DFT results

Compound	Symmetry	Case	experimental value	Method	Remark	Result
ScPd3B	Pm-3m	on the lattice of LaPd3B	-	EV93	-	density of states within about 0.2 eV of the Fermi level 0.796 states/eV per atom
In3Se	Imm2	-	-	DFT-PBEsol	doubtful: it relaxed to a cell whose proportions differ from the given one's by over 8%	density of states within about 0.2 eV of the Fermi level 0.320 states/eV per atom; mean Fermi velocity 8.950 10⁵ m/s
trigonal NiAgPd$_2$In$_2$	P3m1	on the lattice of NiAgCu2In2	-	DFT-PBEsol	-	density of states within about 0.2 eV of the Fermi level 0.422 states/eV per atom
BaPtSb2	P2/m	-	-	DFT (r2SCAN)	-	density of states within about 0.2 eV of the Fermi level 0.134 states/eV per atom; Drude plasma energy (mean over directions) 2.277 eV; resistivity times mean free path, ρλ (mean over directions) 69.52 10⁻¹⁶ Ω m²
LaIr	R-3m	-	-	MS-PBEl	doubtful: the average over energy may be far from the value at the Fermi level itself, and can even change the other way	density of states within about 0.2 eV of the Fermi level 0.826 states/eV per atom
orthorhombic Sc$_2$TiZn$_3$	Cmmm	-	-	HSE03	-	density of states within about 0.2 eV of the Fermi level 0.495 states/eV per atom; spin polarisation near the Fermi level -10.37 %; largest spin moment on one atom 1.156 μB
tetragonal Sr$_3$Zn	P4/mmm	-	-	hybrid DFT (HSE06)	-	density of states within about 0.2 eV of the Fermi level 0.693 states/eV per atom; mean Fermi velocity 4.276 10⁵ m/s
cubic MnRhPtIn	F$\bar{4}$3m	-	-	hybrid DFT (HSE06)	-	density of states within about 0.2 eV of the Fermi level 0.214 states/eV per atom; spin polarisation near the Fermi level 54.59 %; largest spin moment on one atom 4.368 μB
cubic VNiSb	F$\bar{4}$3m	at 2.5 GPa	-	hybrid DFT (HSE06)	-	density of states within about 0.2 eV of the Fermi level 0.318 states/eV per atom; spin polarisation near the Fermi level 76.26 %; largest spin moment on one atom 2.283 μB
tetragonal Y$_4$Ge$_2$N	I4/mmm	-	-	DFT (LDA)	-	density of states within about 0.2 eV of the Fermi level 0.743 states/eV per atom
Sc2SnN	-	(11-20) film, about 10 Å thick (on the ordered crystal's own axes), with Al for the outermost Sc	-	WC	-	density of states within about 0.2 eV of the Fermi level 0.373 states/eV per atom
orthorhombic La$_2$RhPd	Amm2	-	-	HISS	-	density of states within about 0.2 eV of the Fermi level 0.549 states/eV per atom; mean Fermi velocity 5.131 10⁵ m/s
orthorhombic TiNb$_2$	Cmcm	-2% biaxial strain in the (100) plane	-	r2SCAN+SOC	-	density of states within about 0.2 eV of the Fermi level 1.356 states/eV per atom
orthorhombic AgIn$_5$(010) slab	Cmmm	13.1 Å film	-	hybrid DFT (HSE06)	doubtful	density of states within about 0.2 eV of the Fermi level 0.366 states/eV per atom
TiNi4Al5	P4/mmm	-1% biaxial strain in the (001) plane	-	TPSS	-	density of states within about 0.2 eV of the Fermi level 0.499 states/eV per atom; energy relative to the unstrained cell 1.925 meV/atom; mean in-plane stress, positive in tension -2.107 GPa
rhombohedral BiVAs$_2$	R3m	-	-	DFT (LDA)	-	density of states within about 0.2 eV of the Fermi level 0.964 states/eV per atom; mean Fermi velocity 3.426 10⁵ m/s
Co3CuAl2	P3m1	at 4.5 GPa	-	DFT (LDA)	-	density of states within about 0.2 eV of the Fermi level 0.966 states/eV per atom; spin polarisation near the Fermi level -17.41 %; largest spin moment on one atom 1.050 μB
orthorhombic Ba$_3$Si$_4$	Immm	-	-	DFT (r2SCAN)	-	density of states within about 0.2 eV of the Fermi level 0.504 states/eV per atom
Fe3Pt	P4/mmm	-	Fe3Pt (ordered fcc, Pm-3m): ordered moment 2.7 μB (for Fe)	DFT (r2SCAN)	-	density of states within about 0.2 eV of the Fermi level 0.750 states/eV per atom; mean Fermi velocity 3.162 10⁵ m/s; spin polarisation near the Fermi level -65.51 %; largest spin moment on one atom 3.078 μB
trigonal Ba$_2$NiAg$_3$Si$_2$	P3m1	at 6 GPa	-	r2SCAN+SOC	-	density of states within about 0.2 eV of the Fermi level 0.401 states/eV per atom
tetragonal LaMnSiN	P4/nmm	-2.4% uniaxial strain along [001]	-	DFT (LDA)	-	density of states within about 0.2 eV of the Fermi level 0.422 states/eV per atom; spin polarisation near the Fermi level 28.15 %; largest spin moment on one atom 1.231 μB; magnetocrystalline anisotropy (positive for an easy axis) 0.031 meV/atom; magnetocrystalline anisotropy per volume (positive for an easy axis) 0.342 MJ/m³; orbital moment of the most magnetic element 0.038 μB
W2PdPtNi2	P4mm	-	-	DFT (r2SCAN)	-	density of states within about 0.2 eV of the Fermi level 0.808 states/eV per atom; shear modulus (Hill average) 93.39 GPa; Young's modulus (Hill average) 250.3 GPa; elastic constant C11 456.4 GPa; elastic constant C12 137.9 GPa; elastic constant C13 209.9 GPa
β-gold monoselenide	-	+1.5% uniaxial strain along [001]	-	DFT (LDA)	-	density of states within about 0.2 eV of the Fermi level 0.093 states/eV per atom
MoP2	C2/m	-1.5% biaxial strain in the (001) plane	-	hybrid DFT (HSE06)	-	density of states within about 0.2 eV of the Fermi level 0.113 states/eV per atom; energy relative to the unstrained cell 8.400 meV/atom; mean in-plane stress, positive in tension -6.494 GPa
Ba2SnNbO6	Fm-3m	-	-	vdW-DF-cx	-	density of states within about 0.2 eV of the Fermi level 0.180 states/eV per atom
HfSi2	P6222	-	-	DFT (r2SCAN)	-	density of states within about 0.2 eV of the Fermi level 0.316 states/eV per atom
VRh	P4/mmm	(101) surface, 4.3 Å film	-	WC	doubtful: the cells may differ in a second way, such as a distortion that only some of them made, so their differences needn't come from the stated change	density of states within about 0.2 eV of the Fermi level 1.748 states/eV per atom
trigonal Hf$_3$ZrO$_2$Te$_2$	P3m1	-	-	DFT (r2SCAN)	-	density of states within about 0.2 eV of the Fermi level 0.548 states/eV per atom; shear modulus (Hill average) 39.15 GPa; Young's modulus (Hill average) 106.5 GPa; elastic constant C11 167.1 GPa; elastic constant C12 110.0 GPa; elastic constant C13 85.95 GPa
cubic ordered Hf$_{0.25}$Zr$_{0.75}$C	Pm$\bar{3}$m	on the lattice of HfNb3C4	-	WC	-	density of states within about 0.2 eV of the Fermi level 0.136 states/eV per atom
C40 VSi2	P6222	-1.2% uniaxial strain along [11-20]	-	DFT (r2SCAN)	-	density of states within about 0.2 eV of the Fermi level 0.552 states/eV per atom; energy relative to the unstrained cell 2.258 meV/atom; uniaxial stress, positive in tension -4.804 GPa
BaPt3Cu2	P6/mmm	-2.4% uniaxial strain along [0001]	-	DFT (LDA)	-	density of states within about 0.2 eV of the Fermi level 0.559 states/eV per atom; energy relative to the unstrained cell 6.335 meV/atom; uniaxial stress, positive in tension -4.528 GPa
rutile ruthenia	-	-1.5% biaxial strain in the (001) plane	-	DFT-PBEsol	-	density of states within about 0.2 eV of the Fermi level 0.555 states/eV per atom; energy relative to the unstrained cell 6.511 meV/atom; mean in-plane stress, positive in tension -6.834 GPa